Computed values

Calculations on amorphous Sn0.46Ga0.35Zn0.19O1.635 with r²SCAN+rVV10 (remark: a learned potential made the glass) yield an electronic contribution to the dielectric constant of 4.08 and a static dielectric constant ε0 of 13.7.
With r²SCAN+rVV10, we obtain for amorphous HfBaOxNy (Hf:Ba = 65:35, O:N = 69:31) (remark: a learned potential made the glass) an electronic contribution to the dielectric constant of 4.47 and a static dielectric constant ε0 of 19.1.
With r²SCAN+rVV10, we obtain for amorphous Si0.85Mg0.15O1.85 (remark: a learned potential made the glass) an electronic contribution to the dielectric constant of 2.21 and a static dielectric constant ε0 of 4.45.
With r²SCAN+rVV10, we obtain for amorphous In0.51Ga0.32Al0.17O1.5 (remark: a learned potential made the glass) an electronic contribution to the dielectric constant of 3.87 and a static dielectric constant ε0 of 14.2.
Calculations on amorphous Hf0.54Al0.46O1.77 with r²SCAN+rVV10 (remark: a learned potential made the glass) yield an electronic contribution to the dielectric constant of 3.68 and a static dielectric constant ε0 of 14.7.
With r²SCAN+rVV10, we obtain for amorphous Al0.65Na0.35O1.15 (remark: a learned potential made the glass) an electronic contribution to the dielectric constant of 2.49 and a static dielectric constant ε0 of 7.27.
Calculations on amorphous Al75Sc25 oxide with r²SCAN+rVV10 (remark: a learned potential made the glass) yield an electronic contribution to the dielectric constant of 3.19 and a static dielectric constant ε0 of 11.9.
With r²SCAN+rVV10, we obtain for amorphous SiCaOxNy (Si:Ca = 72:28, O:N = 68:32) (remark: a learned potential made the glass) an electronic contribution to the dielectric constant of 2.95 and a static dielectric constant ε0 of 8.13.
Calculations on amorphous Si0.65La0.18Ti0.11Zr0.06O1.91 with r²SCAN+rVV10 (remark: a learned potential made the glass) yield an electronic contribution to the dielectric constant of 2.90 and a static dielectric constant ε0 of 9.15.
Calculations on amorphous Hf89Al11 oxide with r²SCAN+rVV10 (remark: a learned potential made the glass) yield an electronic contribution to the dielectric constant of 4.18 and a static dielectric constant ε0 of 17.9.
With r²SCAN+rVV10, we obtain for amorphous HfLaOxNy (Hf:La = 54:46, O:N = 67:33) (remark: a learned potential made the glass) an electronic contribution to the dielectric constant of 5.11 and a static dielectric constant ε0 of 24.9.
With r²SCAN+rVV10, we obtain for amorphous Al0.62Y0.21Hf0.17O1.585 (remark: a learned potential made the glass) an electronic contribution to the dielectric constant of 3.39 and a static dielectric constant ε0 of 12.8.
Calculations on amorphous Ta0.84Si0.16O2.42 with r²SCAN+rVV10 (remark: a learned potential made the glass) yield an electronic contribution to the dielectric constant of 3.75 and a static dielectric constant ε0 of 14.9.
Calculations on amorphous Ta0.52Si0.28Hf0.2O2.26 with r²SCAN+rVV10 (remark: a learned potential made the glass) yield an electronic contribution to the dielectric constant of 3.60 and a static dielectric constant ε0 of 13.0.
With r²SCAN+rVV10, we obtain for amorphous Sn0.56Zn0.38Zr0.06O1.62 (remark: a learned potential made the glass) an electronic contribution to the dielectric constant of 4.31 and a static dielectric constant ε0 of 15.7.
Calculations on amorphous Si36La14Te50 oxide with r²SCAN+rVV10 (remark: a learned potential made the glass) yield an electronic contribution to the dielectric constant of 3.58 and a static dielectric constant ε0 of 13.8.
With r²SCAN+rVV10, we obtain for amorphous Ge20Sb26Se54 (remark: a learned potential made the glass) an electronic contribution to the dielectric constant of 10.8 and a static dielectric constant ε0 of 25.4.
Calculations on amorphous Zn0.4Ga0.24Si0.21Sn0.15O1.48 with r²SCAN+rVV10 (remark: a learned potential made the glass) yield an electronic contribution to the dielectric constant of 3.41 and a static dielectric constant ε0 of 11.1.
With r²SCAN+rVV10, we obtain for amorphous In0.7Ga0.3O1.5 (remark: a learned potential made the glass) an electronic contribution to the dielectric constant of 4.22 and a static dielectric constant ε0 of 14.5.
With r²SCAN+rVV10, we obtain for amorphous As11Ge11Se78 (remark: a learned potential made the glass) an electronic contribution to the dielectric constant of 6.96 and a static dielectric constant ε0 of 8.64.
Calculations on amorphous Al30Si30Mg26P14 oxide with r²SCAN+rVV10 (remark: a learned potential made the glass) yield an electronic contribution to the dielectric constant of 2.51 and a static dielectric constant ε0 of 6.49.
With r²SCAN+rVV10, we obtain for amorphous Ga26Ge12Te62 (remark: a learned potential made the glass) an electronic contribution to the dielectric constant of 11.9 and a static dielectric constant ε0 of 18.4.
With r²SCAN+rVV10, we obtain for amorphous Ge12Sb19Se31Te38 (remark: a learned potential made the glass) an electronic contribution to the dielectric constant of 12.8 and a static dielectric constant ε0 of 33.0.
Calculations on amorphous Ge15Se85 with r²SCAN+rVV10 (remark: a learned potential made the glass) yield an electronic contribution to the dielectric constant of 6.97 and a static dielectric constant ε0 of 8.64.